formula & symmetry & system & theory & result \\
\hline
CaHgBr$_2$ & R$\bar{3}$m, no. 166 & - & r2SCANh & theoretical band gap 4.14 eV \\
BaScNi$_2$Si$_2$ & P4mm, no. 99 & - & PBEsol & lowest optical phonon at the zone centre (negative if imaginary) 98.49 cm⁻¹; resistivity from phonons at 300 K (in the basal plane) 40.67 μΩ cm; resistivity from phonons at 300 K (along c) 197.2 μΩ cm; electron-phonon coupling constant λ 0.452; electrons' mean free path at 300 K 3.144 nm \\
ordered Cd$_{0.5}$Zn$_{0.5}$Te & P3m1, no. 156 & H interstitial defect (H$_\text{i}$), growth conditions most conducive to defect formation & r2SCAN+rVV10 with HSE06 band edges & formation energy with Fermi level at valence band top (charge +1) 1.24 eV; formation energy with Fermi level at valence band top (charge 0) 2.39 eV; formation energy with Fermi level at valence band top (charge -1) 2.98 eV \\
ZnFe$_2$F$_6$ & P4$_2$/mnm, no. 136 & - & r2SCAN+U and HSE06 & electronic permittivity 2.36; ionic permittivity 4.64; refractive index 1.54; birefringence 0.017; reflectance below the gap 0.045; electronic polarisability 8.03 Å³ per formula unit \\